formula & functional & remark & result \\
\hline
anosovite-type Ta$_{3}$N$_{5}$ (110)/orthorhombic AlInN$_{2}$ (010) [wurtzite (10-10)] stack & r²SCAN+rVV10 & - & work of separation 2.63 J/m²; shortest distance across 2.13 Å; interface dipole 0.619 eV \\
R-3m RbTmS2(10-14) on I-42d CuInSe2(110) & r²SCAN+rVV10 & - & work of separation 0.568 J/m²; shortest distance across 2.29 Å; interface dipole -1.52 eV \\
W(110) on Mo-ended MoC(0001) (tungsten carbide structure) & r²SCAN+rVV10 & - & work of separation 6.19 J/m²; work of adhesion (at most twice the metal's surface energy) 6.19 J/m²; contact angle 54.4 degrees; spacing 2.33 Å \\
orthorhombic Nb$_{2}$B$_{3}$ (111)/cubic BaF$_{2}$ (111) stack, coincidence cell 2 & r²SCAN+rVV10 & this method failed a lab check: work of separation & work of separation 0.898 J/m² \\
Pm-3m KNiF3(100) on Fd-3m Ge(100) & r²SCAN+rVV10 & - & work of separation 0.746 J/m²; shortest distance across 2.00 Å; interface dipole -0.425 eV \\
cubic CdSe (100)/orthorhombic OsP$_{2}$ (101) stack & r²SCAN+rVV10 & - & work of separation 1.47 J/m²; shortest distance across 2.27 Å; interface dipole 0.977 eV \\
Rh(111) on TiO2(100) (rutile structure) & r²SCAN+rVV10 & this method failed a lab check: a work of adhesion's change between two substrates & work of separation 0.910 J/m²; work of adhesion (at most twice the metal's surface energy) 0.908 J/m²; contact angle 131 degrees \\
trigonal BaSb$_{2}$O$_{6}$ (11$\bar{2}$0)/half-Heusler LiAlSi (100) stack & r²SCAN+rVV10 & - & work of separation 2.72 J/m²; shortest distance across 1.61 Å; interface dipole 0.48 eV \\
tetragonal MgF$_{2}$ (110)/cubic FeSi (100) stack & r²SCAN+rVV10 & - & work of separation 0.611 J/m²; shortest distance across 2.04 Å; interface dipole -0.480 eV \\
body-centered cubic Nb (111)/cubic HfW$_{2}$ (111) stack & r²SCAN+rVV10 & - & work of separation 5.65 J/m²; shortest distance across 2.68 Å; contact potential -1.24 eV \\
Fe2P-type Pd$_{2}$Si (11$\bar{2}$1)/chalcopyrite CuAlTe$_{2}$ (110) stack & r²SCAN+rVV10 & this method failed a lab check: work of separation & work of separation 1.18 J/m² \\
cubic AlP (110)/zinc-blende BN (110) stack & r²SCAN+rVV10 & - & work of separation 0.526 J/m²; shortest distance across 2.00 Å; interface dipole -0.175 eV \\
TiN (001) (rock salt structure) with an Os (0001) overlayer & r²SCAN+rVV10 & - & work of separation 2.74 J/m²; work of adhesion (at most twice the metal's surface energy) 2.74 J/m²; contact angle 104 degrees; spacing 2.28 Å \\
R-3m Sb2Te3(0001) on C2/m In2Ge2O7(010) & r²SCAN+rVV10 & - & work of separation 0.51 J/m²; shortest distance across 2.88 Å; interface dipole -0.80 eV \\
NaCl-type ThP (100)/tetragonal TiAl (110) stack & r²SCAN+rVV10 & - & work of separation 2.40 J/m²; shortest distance across 2.57 Å; contact potential -1.20 eV \\
monoclinic As$_{2}$Te$_{3}$ (001)/hexagonal GaS (0001) stack & r²SCAN+rVV10 & - & work of separation 0.21 J/m²; shortest distance across 3.36 Å; interface dipole 0.09 eV \\
orthorhombic TiGe$_{2}$ (010)/hexagonal CrSb (0001) stack & r²SCAN+rVV10 & - & work of separation 2.32 J/m²; shortest distance across 2.49 Å; contact potential 1.22 eV \\
Fm-3m PbSe(110) on F-43m GaSb(110) & r²SCAN+rVV10 & - & work of separation 0.917 J/m²; shortest distance across 2.50 Å; interface dipole -0.484 eV \\
B3 BeTe (110)/cubic InP (110) stack & r²SCAN+rVV10 & - & work of separation 1.45 J/m²; shortest distance across 2.14 Å; interface dipole 0.05 eV \\
orthorhombic BaCl$_{2}$ (100)/rhombohedral NaTmS$_{2}$ (0001) stack & r²SCAN+rVV10 & - & work of separation 0.36 J/m²; shortest distance across 2.66 Å; interface dipole 2.05 eV \\
TiO$_{2}$ (100) [P4$_{2}$/mnm]/hexagonal BaAgP (10$\bar{1}$0) stack & r²SCAN+rVV10 & - & work of separation 0.531 J/m²; shortest distance across 2.16 Å; interface dipole 1.56 eV \\
trigonal BaMg$_{2}$P$_{2}$ (0001)/monoclinic Bi$_{2}$Se$_{3}$O$_{10}$ (110) stack & r²SCAN+rVV10 & - & work of separation 0.99 J/m²; shortest distance across 1.98 Å; interface dipole -0.60 eV \\
body-centered cubic W (110)/orthorhombic Ru$_{5}$Si$_{3}$ (010) stack & r²SCAN+rVV10 & - & work of separation 5.11 J/m²; shortest distance across 2.44 Å; contact potential 0.329 eV \\
hexagonal LaZn$_{5}$ (10$\bar{1}$0)/orthorhombic ScSi (111) stack, coincidence cell 2 & r²SCAN+rVV10 & - & work of separation 1.99 J/m²; shortest distance across 2.27 Å; contact potential 0.0457 eV \\
cubic SrF$_{2}$ (111)/t-HfO$_{2}$ (100) stack, coincidence cell 2 & r²SCAN+rVV10 & - & work of separation 1.32 J/m²; shortest distance across 2.14 Å; interface dipole -0.524 eV \\
CrB-type NiB (010)/orthorhombic Si$_{2}$N$_{2}$O (010) stack & r²SCAN+rVV10 & this method failed a lab check: work of separation & work of separation 1.66 J/m² \\
P-3m1 MgI2(0001) on Fm-3m SrF2(111) & r²SCAN+rVV10 & - & work of separation 0.236 J/m²; shortest distance across 3.67 Å; interface dipole -0.137 eV \\
orthorhombic HfSi$_{2}$ (001)/cubic ScPdSb (110) stack & r²SCAN+rVV10 & this method failed a lab check: work of separation & work of separation 2.08 J/m² \\
Fm-3m LiBr(100) on Pnma La2TiO5(100) & r²SCAN+rVV10 & - & work of separation 0.99 J/m²; shortest distance across 1.81 Å; interface dipole 0.68 eV \\
orthorhombic BiInO$_{3}$ (010)/orthorhombic LaInO$_{3}$ (001) stack & r²SCAN+rVV10 & - & work of separation 2.61 J/m²; shortest distance across 2.13 Å; interface dipole 0.652 eV \\
SrO-terminated SrTiO$_{3}$ (001) (cubic perovskite structure) with a Cu$_{3}$Au (111) overlayer & r²SCAN+rVV10 & this method failed a lab check: a work of adhesion's change between two substrates & work of separation 0.80 J/m²; work of adhesion (at most twice the metal's surface energy) 0.80 J/m²; contact angle 120 degrees \\
tetragonal TaP (101)/orthorhombic Ca$_{3}$GeO (110) stack & r²SCAN+rVV10 & this method failed a lab check: work of separation & work of separation 2.21 J/m² \\